When Li2UF6 in P31m is calculated with PBEsol, harmonic, the largest imaginary phonon frequency from PBEsol (shown as negative, 0 if none) is 0 cm⁻¹, the PBEsol highest phonon frequency ω$_{max}$ is 486 cm⁻¹, the average phonon frequency (PBEsol) is 252 cm⁻¹, the ratio of upper to lower edge frequency of the lowest phonon band gap (PBEsol, 1 if no gap) is 1, the E$_{ZPE}$ from PBEsol phonons is 46.9 meV/atom and the phonon entropy at 298 K calculated with the PBEsol functional is 225.9 J/(mol K).